Computed values

- Cd4Te3S in Pmm2, (010) surface, ending in CdTe over CdS, from the bulk band edges: hybrid DFT (HSE06) surface electron affinity 4.46 eV